[DFT (PBEsol)] LiF2H [P63/mmc]: E_form = -2.38 eV atom⁻¹; vs expt.: LiF2H (R-3m): formation enthalpy = -225.22 kcal/mol (298 K)
[DFT (r2SCAN)] Cu2CdGeTeS3 [Cm]: electron m* at 3° relative to the a–b plane normal = 0.12 m₀, electron effective mass along the b axis = 0.14 m₀, conduction-band effective mass at 3° from the a axis = 0.15 m₀
[DFT (r2SCAN)] strontium platinum zinc arsenide Sr₂Pt₄ZnAs₃ [P4̄m2]: electronic density of states N(E_F) with SO coupling = 0.44 per eV per atom
[DFT (r2SCAN)] intermetallic Y₂Pd₂In [P4/mbm]: cell volume per atom = 22.0 Å³/atom
[PBEsol+DMFT at 600 K with a fixed double counting] niobium chromium carbide NbCr₂C₂ [P3̄m1], double counting: fixed, bands: pbesol, kelvin: 600: percentage of magnetic-ion-derived states at the poorer edge of the DMFT gap E_g, reported as 0 if E_g is zero or set by a wide band = 0.00 %
[DFT (r2SCAN)] Th7UCo4Si10 [Amm2]: volumetric mass density = 8.58 g/cm3, decomposition energy ΔE_d (compound minus competing phases) = 83 meV atom⁻¹, cohesive energy = 5.78 eV atom⁻¹, DOS at E_F = 0.53 per eV per atom
[DFT (r2SCAN)] FeCoIr2 [P4/mmm]: plasma frequency ω_p = 4.28 eV, √⟨v_F²⟩ = 3.99 ×10⁵ m/s, ρ_0λ product = 11.7 ×10⁻¹⁶ Ω m², ħω_p,min = 4.23 eV, Drude plasma energy (maximum over directions) = 4.31 eV, ρλ product along the best axis = 11.0 ×10⁻¹⁶ Ω m²
[hybrid DFT (HSE06)] intermetallic RhRu₇ [Fm3̄m]: E_form = 0.13 eV atom⁻¹
[DFT (r2SCAN)] wurtzite aluminum nitride [P6₃mc], complex of S substituting for N and a missing N atom: trap level E_t − E_v (2+/3+) = -0.08 eV, trap level E_t − E_v (+/2+) = 2.78 eV, trap level E_t − E_v (0/+) = 3.50 eV, trap level E_t − E_v (-/0) = 4.32 eV, trap level E_t − E_v (2-/-) = 4.78 eV
[HSE06 + SOC] TiGeO4 [Cmmm], electrons: maximum power factor divided by relaxation time at 600 K with a Seebeck coefficient magnitude of at least 100 μV/K = 9.8 ×10¹⁰ W/(m K² s), maximum power factor divided by relaxation time at 900 K with a Seebeck coefficient magnitude of at least 100 μV/K = 21 ×10¹⁰ W/(m K² s)
[r2SCAN shifted to the HSE06 gap] Zn4OF6 [P42/nmc]: lowest photon energy with direct absorption coefficient α_dir ≥ 1 μm⁻¹ = 5.52 eV, computed absorption edge offset above E_g = 0.35 eV, lowest photon energy with direct absorption coefficient α_dir ≥ 10 μm⁻¹ = 6.88 eV, linear absorption coefficient (direct transitions, 589 nm) = 0.00 per μm, ideal PCE at 0.5 μm absorber thickness (direct transitions only) = 0.0 %
[DFT (PBEsol)] Nb₂Te₂Se [P2₁/m]: ω_ln including spin–orbit interaction = 12.7 meV, London magnetic penetration depth of the defect-free crystal with spin-orbit coupling (SOC) = 135 nm, ξ_0 (clean limit, with SOC) = 136 nm, relative width of the superconducting gap distribution on the Fermi surface (SOC included) = 87 %, electron–phonon coupling constant times mean square phonon energy, including spin–orbit coupling = 153 meV²